DFT results

Formula, Space group, Case, Method, Remark, Result
Al₂Co₂Ru₂NbTa, P-4m2, "m/n superlattice, m = 1, n = 1", r²SCAN, -, ΔE_f -0.57 eV/atom
Ca₄GeSi, R-3m, -, r²SCAN, -, "maximum phonon frequency 279 cm⁻¹; ω_LO,max at Γ 276 cm⁻¹; average phonon frequency 161 cm⁻¹; Debye temperature from the first moment of the phonon density of states 310 K; largest phonon band gap 0 cm⁻¹; phonon zero-point energy E_ZP 30.0 meV/atom"
C32H28N2O6S2, P-1, -, r2SCAN+rVV10, -, avg. Bader charge (C) 0.24 e; avg. Bader charge (H) 0.05 e; avg. Bader charge (O) -1.20 e; avg. Bader charge (N) -1.32 e; avg. Bader charge (S) 0.31 e
BeCsBr₃, C2/m, -, r2SCAN+rVV10, -, average Bader volume per Cs atom 37.9 Å3; average Bader volume per Be atom 2.1 Å3; average Bader volume per Br atom 39.6 Å3
BiSnZnSb, R3m, -, r2SCAN+rVV10, -, optical reflectivity R at 450 nm 47 %; optical reflectivity R at 550 nm 40 %; optical reflectivity R at 633 nm 38 %; optical reflectivity R at 650 nm 38 %
ZnHg₂S₃, Cmc2₁, missing Hg atom (VHg), r2SCAN with HSE06 band edges, further charges may be stable, (4+/2+) charge transition level above the VBM 0.28 eV; (4+/2+) charge transition level below the CBM 0.98 eV; (2+/2-) charge transition level above the VBM 0.58 eV; (2+/2-) charge transition level below the CBM 0.68 eV
GaInPtCa, C2/m, -, r²SCAN, -, imaginary part of the dielectric constant due to interband transitions at 0.5 eV 50; imaginary part of the dielectric constant due to interband transitions at 0.75 eV 26; imaginary part of the dielectric constant due to interband transitions at 1 eV 25; imaginary part of the dielectric constant due to interband transitions at 1.25 eV 24; imaginary part of the dielectric constant due to interband transitions at 1.5 eV 20; imaginary part of the dielectric constant due to interband transitions at 2 eV 16
AlGaZnO₄, Imma, missing Zn atom (VZn), r2SCAN with HSE06 band edges, -, zero-phonon line (ZPL) for electron capture at q = -1 2.86 eV; Franck–Condon shift for electron capture at charge -1 1.20 eV; mean phonon energy ħω for electron capture at q = -1 72 meV; lower-bound estimate of the Huang–Rhys parameter S for electron trapping in charge state -1 16.7; classical barrier for electron capture by multiphonon emission at a center of charge -1 0.58 eV; luminescence peak if a centre of charge -1 captures an electron radiatively 1.66 eV